Computed values

According to DFT-HSE06, hexagonal AgCuGa (P6̄m2) has a bulk modulus K of 95 GPa.
According to DFT-r2SCAN, Ti2NiSb (P21/m) has a bulk modulus K of 129 GPa.